DFT results

formula	symmetry	theory	remark	net magnetic moment [μB per formula unit]
tetragonal CoOs2Au3Al4	P4/nmm	r2SCAN	-	0.00
monoclinic Tc2Al5	C2/m	r2SCAN	the magnetic order is undecided	0.94
CaPt3P2F2	P1	r2SCAN	-	0.00
Sr3SbI3	I4132	r2SCAN	-	0.00
SrY4O6	Cmcm	r2SCAN	-	0.00
tetragonal Mg14ZnMnO16	P4/mmm	r2SCAN+U	-	0.00
orthorhombic Cs2MgTe2	Cmc21	r2SCAN+rVV10	-	0.00
hexagonal Sc3NbN4	P63/mmc	r2SCAN	-	0.00
spinel ZnCr2Se4	-	PBE	-	6.00
orthorhombic MgGe2Se5	C2221	r2SCAN+rVV10	-	0.00
rhombohedral Sn2Te3	R-3m	r2SCAN+rVV10	-	0.00
monoclinic zirconium molybdate	C2/c	r2SCAN+rVV10	-	0.00